DFT results

1. AlAs4In3 [No. 215], point defect In_i, at the chemical potential limit most favorable to the defect: r2SCAN+rVV10 with HSE06 band edges (remark: further charges may be stable) charge-state +1 formation energy (EF at the VB maximum) 1.92 eV, charge-state 0 formation energy (EF at the VB maximum) 2.95 eV